Simulation summary

DFT-r2SCAN run on VRh8Pt2 (P-1) finished: energy above the convex hull = 45 meV/atom, cohesive energy per atom = 5.57 eV atom⁻¹, D(EF) = 1.25 per eV per atom, Sommerfeld parameter γ from the bare DOS at EF = 32.3 mJ/(mol K²), mass per unit volume = 13.72 g/cm^3, E_form (SOC) = -0.162 eV atom⁻¹
DFT-r2SCAN run on Ti2CuSi4 (Cmcm) finished: energy above the convex hull = 0.0 meV/atom, cohesive energy per atom = 5.05 eV atom⁻¹, D(EF) = 0.31 per eV per atom, Sommerfeld parameter γ from the bare DOS at EF = 5.11 mJ/(mol K²), mass per unit volume = 4.65 g/cm^3
r2SCAN+rVV10 run on RhPtBi6 (C2/m) finished: energy above the convex hull = 31 meV/atom, cohesive energy per atom = 3.56 eV atom⁻¹, D(EF) = 0.55 per eV per atom, Sommerfeld parameter γ from the bare DOS at EF = 10.40 mJ/(mol K²), mass per unit volume = 11.12 g/cm^3, E_form (SOC) = -0.092 eV atom⁻¹
DFT-r2SCAN run on YbSn(PO4)2 (C2/c) finished: energy above the convex hull = 86 meV/atom, cohesive energy per atom = 5.42 eV atom⁻¹, D(EF) = 0.38 per eV per atom, Sommerfeld parameter γ from the bare DOS at EF = 10.8 mJ/(mol K²), mass per unit volume = 5.28 g/cm^3, E_form (SOC) = -2.516 eV atom⁻¹
DFT-r2SCAN run on Mn3Al (Fm-3m) finished: energy above the convex hull = 26 meV/atom, cohesive energy per atom = 3.48 eV atom⁻¹, D(EF) = 0.70 per eV per atom, Sommerfeld parameter γ from the bare DOS at EF = 6.60 mJ/(mol K²), mass per unit volume = 5.42 g/cm^3
DFT-r2SCAN run on Ra3Bi2MgO9 (P-3m1) finished: energy above the convex hull = 0.0 meV/atom, cohesive energy per atom = 4.52 eV atom⁻¹, D(EF) = 0.04 per eV per atom, Sommerfeld parameter γ from the bare DOS at EF = 1.3 mJ/(mol K²), mass per unit volume = 9.09 g/cm^3, E_form (SOC) = -2.045 eV atom⁻¹
DFT-r2SCAN run on Sr4Ag2Mn3O8Se2 (I4/mmm) finished: energy above the convex hull = 36 meV/atom, cohesive energy per atom = 4.84 eV atom⁻¹, D(EF) = 0.16 per eV per atom, Sommerfeld parameter γ from the bare DOS at EF = 7.4 mJ/(mol K²), mass per unit volume = 6.04 g/cm^3
r2SCAN+U run on LaCu3Rh4O12 (Im-3) finished: energy above the convex hull = 8 meV/atom, D(EF) = 0.15 per eV per atom, Sommerfeld parameter γ from the bare DOS at EF = 7.2 mJ/(mol K²), mass per unit volume = 7.39 g/cm^3
DFT-r2SCAN run on Mo6Fe3RhN2 (P21) finished: energy above the convex hull = 42 meV/atom, cohesive energy per atom = 5.43 eV atom⁻¹, D(EF) = 0.66 per eV per atom, Sommerfeld parameter γ from the bare DOS at EF = 18.6 mJ/(mol K²), mass per unit volume = 9.54 g/cm^3
r2SCAN+rVV10 run on Cs3Cu2NpBr9 (C2/m) finished: energy above the convex hull = 41 meV/atom, cohesive energy per atom = 3.42 eV atom⁻¹, D(EF) = 0.21 per eV per atom, Sommerfeld parameter γ from the bare DOS at EF = 7.3 mJ/(mol K²), mass per unit volume = 5.14 g/cm^3, E_form (SOC) = -1.484 eV atom⁻¹
DFT-r2SCAN run on Ti2RhAu (P4/mmm) finished: energy above the convex hull = 48 meV/atom, cohesive energy per atom = 5.16 eV atom⁻¹, D(EF) = 0.75 per eV per atom, Sommerfeld parameter γ from the bare DOS at EF = 7.12 mJ/(mol K²), mass per unit volume = 10.37 g/cm^3, E_form (SOC) = -0.615 eV atom⁻¹
DFT-r2SCAN run on La2Fe2In (Immm) finished: energy above the convex hull = 267 meV/atom, cohesive energy per atom = 3.95 eV atom⁻¹, D(EF) = 0.77 per eV per atom, Sommerfeld parameter γ from the bare DOS at EF = 9.10 mJ/(mol K²), mass per unit volume = 6.91 g/cm^3
r2SCAN+rVV10 run on Cs2LiPuAt6 (Fm-3m) finished: energy above the convex hull = 37 meV/atom, D(EF) = 1.02 per eV per atom, Sommerfeld parameter γ from the bare DOS at EF = 24.0 mJ/(mol K²), mass per unit volume = 6.34 g/cm^3, E_form (SOC) = -1.208 eV atom⁻¹
r2SCAN+rVV10 run on La2GaSiBr2 (P3m1) finished: energy above the convex hull = 5 meV/atom, cohesive energy per atom = 4.71 eV atom⁻¹, D(EF) = 0.22 per eV per atom, Sommerfeld parameter γ from the bare DOS at EF = 3.12 mJ/(mol K²), mass per unit volume = 5.28 g/cm^3
DFT-r2SCAN run on La11Zn4Al9 (Cmmm) finished: energy above the convex hull = 87 meV/atom, cohesive energy per atom = 3.76 eV atom⁻¹, D(EF) = 0.59 per eV per atom, Sommerfeld parameter γ from the bare DOS at EF = 33.4 mJ/(mol K²), mass per unit volume = 5.37 g/cm^3
DFT-r2SCAN run on Ti2Cd (I4/mmm) finished: energy above the convex hull = 0.0 meV/atom, cohesive energy per atom = 3.56 eV atom⁻¹, D(EF) = 0.56 per eV per atom, Sommerfeld parameter γ from the bare DOS at EF = 3.96 mJ/(mol K²), mass per unit volume = 6.34 g/cm^3
DFT-r2SCAN run on YFe6Ge6 (Immm) finished: energy above the convex hull = 4 meV/atom, cohesive energy per atom = 4.47 eV atom⁻¹, D(EF) = 0.37 per eV per atom, Sommerfeld parameter γ from the bare DOS at EF = 11.4 mJ/(mol K²), mass per unit volume = 7.70 g/cm^3
DFT-r2SCAN run on Hf2Pt3Au3 (R32) finished: energy above the convex hull = 79 meV/atom, cohesive energy per atom = 5.77 eV atom⁻¹, D(EF) = 0.41 per eV per atom, Sommerfeld parameter γ from the bare DOS at EF = 7.68 mJ/(mol K²), mass per unit volume = 18.24 g/cm^3, E_form (SOC) = -0.758 eV atom⁻¹
DFT-r2SCAN run on Sc5Ru4Cd (P4/mmm) finished: energy above the convex hull = 0.0 meV/atom, cohesive energy per atom = 5.21 eV atom⁻¹, D(EF) = 0.57 per eV per atom, Sommerfeld parameter γ from the bare DOS at EF = 13.3 mJ/(mol K²), mass per unit volume = 7.06 g/cm^3
r2SCAN+U run on orthorhombic EuNiO3 perovskite finished: energy above the convex hull = 0.0 meV/atom, D(EF) = 0.18 per eV per atom, Sommerfeld parameter γ from the bare DOS at EF = 2.10 mJ/(mol K²), mass per unit volume = 7.91 g/cm^3
DFT-r2SCAN run on LiVPt6 (P4/mmm) finished: energy above the convex hull = 0.0 meV/atom, cohesive energy per atom = 5.55 eV atom⁻¹, D(EF) = 0.84 per eV per atom, Sommerfeld parameter γ from the bare DOS at EF = 15.76 mJ/(mol K²), mass per unit volume = 17.68 g/cm^3, E_form (SOC) = -0.497 eV atom⁻¹
DFT-r2SCAN run on V2MoRu (Fm-3m) finished: energy above the convex hull = 0.0 meV/atom, cohesive energy per atom = 5.63 eV atom⁻¹, D(EF) = 0.34 per eV per atom, Sommerfeld parameter γ from the bare DOS at EF = 3.20 mJ/(mol K²), mass per unit volume = 9.02 g/cm^3
DFT-r2SCAN run on La3Mg (C2/m) finished: energy above the convex hull = 42 meV/atom, cohesive energy per atom = 3.41 eV atom⁻¹, D(EF) = 0.99 per eV per atom, Sommerfeld parameter γ from the bare DOS at EF = 9.32 mJ/(mol K²), mass per unit volume = 5.43 g/cm^3
r2SCAN+U run on Cs2Co3RhF12 (C2/m) finished: energy above the convex hull = 7 meV/atom, D(EF) = 0.45 per eV per atom, Sommerfeld parameter γ from the bare DOS at EF = 19.3 mJ/(mol K²), mass per unit volume = 4.56 g/cm^3
DFT-r2SCAN run on La2Fe2Ni15 (R-3m) finished: energy above the convex hull = 47 meV/atom, cohesive energy per atom = 4.73 eV atom⁻¹, D(EF) = 0.88 per eV per atom, Sommerfeld parameter γ from the bare DOS at EF = 39.3 mJ/(mol K²), mass per unit volume = 8.60 g/cm^3
DFT-r2SCAN run on La5Co6 (Cmmm) finished: energy above the convex hull = 100 meV/atom, cohesive energy per atom = 4.33 eV atom⁻¹, D(EF) = 0.41 per eV per atom, Sommerfeld parameter γ from the bare DOS at EF = 10.7 mJ/(mol K²), mass per unit volume = 6.78 g/cm^3
DFT-r2SCAN run on MgMn5Rh6 (Immm) finished: energy above the convex hull = 0.0 meV/atom, cohesive energy per atom = 4.65 eV atom⁻¹, D(EF) = 0.66 per eV per atom, Sommerfeld parameter γ from the bare DOS at EF = 18.6 mJ/(mol K²), mass per unit volume = 9.02 g/cm^3
DFT-r2SCAN run on BaVNiP2 (I-4m2) finished: energy above the convex hull = 0.0 meV/atom, cohesive energy per atom = 4.67 eV atom⁻¹, D(EF) = 0.28 per eV per atom, Sommerfeld parameter γ from the bare DOS at EF = 3.35 mJ/(mol K²), mass per unit volume = 5.27 g/cm^3
DFT-r2SCAN run on Y3MgIn2 (P4/mmm) finished: energy above the convex hull = 51 meV/atom, cohesive energy per atom = 3.61 eV atom⁻¹, D(EF) = 0.55 per eV per atom, Sommerfeld parameter γ from the bare DOS at EF = 7.86 mJ/(mol K²), mass per unit volume = 5.40 g/cm^3
DFT-r2SCAN run on NbCr2Pt8 (Immm) finished: energy above the convex hull = 84 meV/atom, cohesive energy per atom = 5.77 eV atom⁻¹, D(EF) = 0.43 per eV per atom, Sommerfeld parameter γ from the bare DOS at EF = 11.1 mJ/(mol K²), mass per unit volume = 16.74 g/cm^3, E_form (SOC) = -0.395 eV atom⁻¹
DFT-r2SCAN run on MgPdAu2 (I-4m2) finished: energy above the convex hull = 33 meV/atom, cohesive energy per atom = 3.67 eV atom⁻¹, D(EF) = 0.23 per eV per atom, Sommerfeld parameter γ from the bare DOS at EF = 2.20 mJ/(mol K²), mass per unit volume = 13.19 g/cm^3, E_form (SOC) = -0.510 eV atom⁻¹
DFT-r2SCAN run on YIr3Ge2 (P6/mmm) finished: energy above the convex hull = 68 meV/atom, cohesive energy per atom = 6.22 eV atom⁻¹, D(EF) = 0.24 per eV per atom, Sommerfeld parameter γ from the bare DOS at EF = 3.36 mJ/(mol K²), mass per unit volume = 13.17 g/cm^3, E_form (SOC) = -0.651 eV atom⁻¹